DFT results

TiIrRhPt (#47)
functional: PBEsol+DMFT
coefficient of the T-linear term in the electronic heat capacity: 4.696 mJ/(mol K²)

Co3Cu3Sn2 (#47)
functional: PBEsol+DMFT
coefficient of the T-linear term in the electronic heat capacity: 40.800 mJ/(mol K²)

IrMn (#123), +3.6% shear strain between [110] and [001]
functional: PBEsol+DMFT
coefficient of the T-linear term in the electronic heat capacity: 22.76 mJ/(mol K²)

Ti2NiAs (P21/m), (100) surface, 9.3 Å film
functional: PBEsol+DMFT
coefficient of the T-linear term in the electronic heat capacity: 11.352 mJ/(mol K²)

ScHfIrCo (F-43m)
functional: PBEsol+DMFT
coefficient of the T-linear term in the electronic heat capacity: 15.568 mJ/(mol K²)

HfFe4Co (#216)
functional: PBEsol+DMFT
coefficient of the T-linear term in the electronic heat capacity: 189.12 mJ/(mol K²)

TiAgZnGa (#99)
functional: PBEsol+DMFT
coefficient of the T-linear term in the electronic heat capacity: 4.704 mJ/(mol K²)

SrRhSn (P4/nmm)
functional: PBEsol+DMFT
coefficient of the T-linear term in the electronic heat capacity: 7.446 mJ/(mol K²)

LiRuGa2 (Fm-3m)
functional: PBEsol+DMFT
coefficient of the T-linear term in the electronic heat capacity: 4.232 mJ/(mol K²)

CsCl-type FeSi, -1% uniaxial strain along [001]
functional: PBEsol+DMFT
coefficient of the T-linear term in the electronic heat capacity: 1.810 mJ/(mol K²)
experiment: FeSi (cubic, P213): Sommerfeld coefficient = 5.1 mJ/(mol K²) (linear term below 0.1 K, from defect-induced carriers)

ScZrRuIr (#216), (110) surface plane, 4.5 Å film
functional: PBEsol+DMFT
coefficient of the T-linear term in the electronic heat capacity: 3.632 mJ/(mol K²)

Hf4NiGaN2 (#187)
functional: PBEsol+DMFT
coefficient of the T-linear term in the electronic heat capacity: 12.832 mJ/(mol K²)

SrRh2Sn2 (#139)
functional: PBEsol+DMFT
coefficient of the T-linear term in the electronic heat capacity: 4.615 mJ/(mol K²)

CoAgSn2 (#164)
functional: PBEsol+DMFT
coefficient of the T-linear term in the electronic heat capacity: 8.044 mJ/(mol K²)

V3ReW2P6 (P-31m)
functional: PBEsol+DMFT
coefficient of the T-linear term in the electronic heat capacity: 15.72 mJ/(mol K²)

NiSe (#166), two-dimensional structure, 1 layer
functional: PBEsol+DMFT
coefficient of the T-linear term in the electronic heat capacity: 4.544 mJ/(mol K²)

CuNi3Sn2Sb (#8)
functional: PBEsol+DMFT
coefficient of the T-linear term in the electronic heat capacity: 8.421 mJ/(mol K²)

Hf2TiO (#9)
functional: PBEsol+DMFT
coefficient of the T-linear term in the electronic heat capacity: 3.656 mJ/(mol K²)

Co3Pb (Cmcm)
functional: PBEsol+DMFT
coefficient of the T-linear term in the electronic heat capacity: 61.04 mJ/(mol K²)

TiRhCu2 (#139)
functional: PBEsol+DMFT
coefficient of the T-linear term in the electronic heat capacity: 4.476 mJ/(mol K²)

Zr4Nb2Fe3Zn3 (#12)
functional: PBEsol+DMFT
coefficient of the T-linear term in the electronic heat capacity: 62.47 mJ/(mol K²)

NiCo2Se4 (C2/m), (010) surface, 3.5 Å film
functional: PBEsol+DMFT
coefficient of the T-linear term in the electronic heat capacity: 24.283 mJ/(mol K²)

Hf3Co4Ga (P4/mmm)
functional: PBEsol+DMFT
coefficient of the T-linear term in the electronic heat capacity: 26.432 mJ/(mol K²)

Ti6In2C (Fm-3m)
functional: PBEsol+DMFT
coefficient of the T-linear term in the electronic heat capacity: 74.385 mJ/(mol K²)